Calculated properties

Calculations on AgCu2TaS4 (P-42m) with r2SCAN yield a C11 of 86.6 GPa, a C12 of 13.9 GPa, a C13 of 11.8 GPa, a C33 of 68.4 GPa, a C44 of 11.4 GPa and a C66 of 18.9 GPa.
Calculations on Ca2NI (P63/mmc) with r2SCAN yield a calculated min. direct gap (incl. SOC) of 2.85 eV.
Calculations on interstitial S in Cd₄Te₃S (Pmn2₁) with r2SCAN+rVV10 with HSE06 band edges (remark: further charges may be stable) yield an ε(0/2-) − Ev of 1.55 eV and an Ec − ε(0/2-) of 0.09 eV.
Calculations on Fm-3m NaCl(100) on F-43m CdSe(100) with r2SCAN+rVV10 yield a work per unit area to separate the interface into two free surfaces of 0.267 J/m2, a d_min (film–substrate) of 2.82 Å and an interface dipole Δ of -0.492 eV.
With r2SCAN+rVV10, we obtain for Na4BaSi2Se6 (C2) a K/μ of 1.61, a longitudinal sound velocity vL of 3.68 km/s, a shear wave velocity of 2.15 km/s, an average speed of sound of 2.38 km/s, a Debye temperature TD of 239 K and a minimum lattice thermal conductivity of 0.51 W/m·K.
With r2SCAN, we obtain for VB₃ (R-3m) a bulk resistivity at room temperature of 35.7 μΩ cm.
Calculations on Au(100)/CuFeO₂(01-12) with r2SCAN+rVV10 (remark: this method failed a lab check: work of separation) yield a work per unit area to separate the interface into two free surfaces of 1.19 J/m2.
With r2SCAN with HSE06 band edges, we obtain for a substitutional N impurity at the S site in Zn₂SeS (P-4m2) an ε(0/-) − Ev of 0.10 eV and an Ec − ε(0/-) of 2.66 eV.
Calculations on CuInSe₂ (I-42m) (T = 300 K) with r2SCAN+rVV10 yield an a-axis lattice thermal conductivity of 2.8 W/m·K, a κL along b of 2.8 W/m·K and a lattice thermal conductivity along [001] of 0.78 W/m·K. Experiment gives CuInSe2 (chalcopyrite, I-42d) a thermal conductivity of 3.7 W/(m K) (300 K).
Calculations on Ca₂RhTiO₆ (P2₁/c) with r2SCAN yield a Ti a-axis RMS displacement at 298 K of 0.065 Å, an rms displacement of Ti along the b axis at 298 K of 0.064 Å, a u_rms,∥c(Ti, 298 K) of 0.063 Å, an O a-axis RMS displacement at 298 K of 0.077 Å, an rms displacement of O along the b axis at 298 K of 0.079 Å and a u_rms,∥c(O, 298 K) of 0.078 Å.
With r2SCAN, we obtain for RaLaCuO₂(BO₃) (P4bm) an effective mass of electrons in the (001) plane of 0.65 m0 and an electron m* (∥ c) of 45 m0.
With revM06, we obtain for Ba₂AlBiO₆ (Fm-3m) a calculated E_gap of 3.30 eV.